{"formula": "Cu5Au2Ga", "sg": "I4/mmm, #139", "xc": "r²SCAN", "reflectance at 450 nm [%]": 51, "reflectance at 550 nm [%]": 68, "reflectance at 633 nm [%]": 83, "reflectance at 650 nm [%]": 85}